r2SCAN+rVV10 gives rhombohedral CoAgTe2 [R-3m] an elastic stiffness constant C11 of 85.3 GPa, an elastic stiffness constant C12 of 36.5 GPa, an elastic stiffness constant C13 of 43.8 GPa, an elastic stiffness constant C33 of 198 GPa, an elastic stiffness constant C44 of 2.9 GPa and an elastic stiffness constant C14 of 0.5 GPa. r2SCAN+rVV10 predicts that tetragonal Bi2GaBa [P4/mmm] has an atomic volume of 31.2 Å³ per atom. DFT-r2SCAN predicts that tetragonal Zn2Hg2CdSe5 [I-4m2] has a frequency of the lowest Γ-point optical mode (negative values denote imaginary frequencies) of 20.01 cm⁻¹, an average lattice thermal conductivity at 300 K of 1.146 W/(m·K), a lattice contribution to the thermal conductivity normal to the c axis at 300 K of 1.369 W/(m·K) and an average lattice thermal conductivity of the isotopically pure crystal at 300 K of 1.160 W/(m·K). DFT-r2SCAN predicts that monoclinic GaCa3N3 [P2_1/c] has a per-atom electron population of the occupied Ga(4s) states of 0.8, a centroid of the occupied Ga 4s PDOS (E_VBM = 0) of -7.31 eV, a per-atom electron population of the occupied Ga(4p) states of 1.4, a centroid of the occupied Ga 4p PDOS (E_VBM = 0) of -4.40 eV, a per-atom electron population of the occupied N(2p) states of 4.7 and a centroid of the occupied N 2p PDOS (E_VBM = 0) of -1.27 eV. DFT-r2SCAN gives cubic perovskite potassium cadmium trifluoride (on the lattice of RbCdF3) an E_onset (α = 10 μm⁻¹) of 5.848 eV, a R(589 nm) of 3.622 %, a real part of the complex refractive index at 589 nm of 1.470, an extinction coefficient k at 589 nm of 0.000, a real part of the complex refractive index at 193 nm of 1.713 and an extinction coefficient k at 193 nm of 0.283. In the lab, unstrained KCdF3 (Pnma) shows a refractive index of 1.46 (at 589 nm). r2SCAN with HSE06 band edges predicts that substitutional silicon on the nitrogen site in cubic trihafnium tetranitride [I-43d] has a 0–0 transition energy for hole capture starting from charge state -1 of 1.17 eV, a lattice reorganization energy λ (h⁺ capture, initial q = -1) of 0.38 eV, an avg. phonon energy (h⁺ capture at q = -1) of 45 meV, a lower bound on the Huang–Rhys factor S for hole capture in charge state -1 of 8.5, a classical barrier ΔEb for non-radiative hole capture in the -1 charge state of 0.40 eV and a luminescence peak if a centre of charge -1 captures a hole radiatively of 0.78 eV. HSE06+SOC gives orthorhombic SnTiS3 [Pnma] an a-axis electrical conductivity per relaxation time σ/τ of the undoped material at 600 K of 0.0032 ×10¹⁸ per Ω m s, an a-axis electrical conductivity per relaxation time σ/τ of the undoped material at 900 K of 0.067 ×10¹⁸ per Ω m s, a σb/τ (undoped, 600 K) of 0.0056 ×10¹⁸ per Ω m s, a σb/τ (undoped, 900 K) of 0.14 ×10¹⁸ per Ω m s, a σc/τ (undoped, 600 K) of 0.0016 ×10¹⁸ per Ω m s and a σc/τ (undoped, 900 K) of 0.038 ×10¹⁸ per Ω m s. DFT-r2SCAN gives orthorhombic CoVP [Pnma] an atomic volume of 11.4 Å³ per atom. DFT-HSE06 gives trigonal Bi2Cs3I6Cl3 [P-3m1] (on the r2SCAN+rVV10 structure) a theoretical smallest valence-to-conduction band separation at the same k-point of 2.68 eV. Experiment gives Bi2Cs3I6Cl3 (P-3m1) a band gap of 2.07 eV. DFT-r2SCAN predicts that tetragonal CrW4V [P4/mmm] has a reflectivity for light of wavelength 450 nm of 57 %, a reflectivity for light of wavelength 550 nm of 58 %, a reflectivity for light of wavelength 633 nm of 58 % and a reflectivity for light of wavelength 650 nm of 58 %. r2SCAN+SOC predicts that tetragonal Au9MnNb2 [P4/mmm] has a density of states N(E) averaged over approximately EF ± 0.4 eV of 1.066 states/eV per atom, a maximum local spin moment of 4.339 μ_B and a largest orbital moment magnitude on any atom of 0.019 μ_B. DFT-r2SCAN predicts that orthorhombic AlFe2Mn2B4 [Immm] has a B0 of 183 GPa.